Simulation summary

Crystal  Symmetry  Case  Method  Remark  Average Poisson strain [%]
CoMn3Ni4  P4/mmm  +2.4% [110] uniaxial strain  DFT (PBEsol)  not the ground state  -0.808
Cd3SSe3Zn  P3m1  +1.5% [1-100] uniaxial strain  HSE06 hybrid DFT  -  -0.507
SnTi2  P63/mmc  -3% [11-20] uniaxial strain  r2SCAN meta-GGA  -  0.948
TiCo2NiSi5  P3m1  +1.6% uniaxial strain along [11-20]  r2SCAN meta-GGA  -  -0.466